Computed values

HSE06 with spin–orbit coupling gives electrons in Ta2Ru3Sn2 [R3m] a largest ratio of power factor to scattering time at 300 K of 7.3 ×10¹⁰ W/(m K² s), a largest ratio of power factor to scattering time at 600 K of 18 ×10¹⁰ W/(m K² s) and a largest ratio of power factor to scattering time at 900 K of 29 ×10¹⁰ W/(m K² s). HSE06 with spin–orbit coupling gives CB electrons in La₂CuSbS₅ [Ima2, no. 46] a largest ratio of power factor to scattering time at 300 K of 13 ×10¹⁰ W/(m K² s), a largest ratio of power factor to scattering time at 600 K of 21 ×10¹⁰ W/(m K² s) and a largest ratio of power factor to scattering time at 900 K of 23 ×10¹⁰ W/(m K² s). HSE06 with spin–orbit coupling predicts that CB electrons in double perovskite Ba₂InSbO₆ has a largest ratio of power factor to scattering time at 300 K of 1.9 ×10¹⁰ W/(m K² s), a largest ratio of power factor to scattering time at 600 K of 5.4 ×10¹⁰ W/(m K² s) and a largest ratio of power factor to scattering time at 900 K of 9.8 ×10¹⁰ W/(m K² s). HSE06 with spin–orbit coupling predicts that electrons in Ba2YAuO6 [Fm-3m] has a largest ratio of power factor to scattering time at 300 K of 38 ×10¹⁰ W/(m K² s), a largest ratio of power factor to scattering time at 600 K of 84 ×10¹⁰ W/(m K² s) and a largest ratio of power factor to scattering time at 900 K of 120 ×10¹⁰ W/(m K² s).